Computed values

* MnGaSe2Br (P2/m): PBEsol (remark: not the ground state) volume of the conventional unit cell 117.7 Å³, number of formula units Z 1
* VRuO4 (Cmmm): CHGNet 0.3.0 (machine-learned potential) (remark: doubtful: it relaxed to a cell whose proportions differ from the given one's by over 8%) volume of the conventional unit cell 127.9 Å³, number of atoms in the cell 12